Simulation summary

cubic perovskite potassium nickel trifluoride, (310) slab; r2SCAN; r2SCAN molecular adsorption energy of NH3: -1.16 eV